crystal	symmetry	theory	calculated bandgap [eV]
PtK₂C₂	P3̄m1, no. 164	DD-r2SCANH with spin-orbit coupling	1.45
BeRbP	P4/nmm, no. 129	HSE06	1.81
Al₃Ru₄Si	Im3̄m, no. 229	WC	0.00
GaMnSb₂O₆	P1, no. 1	HSE06	2.41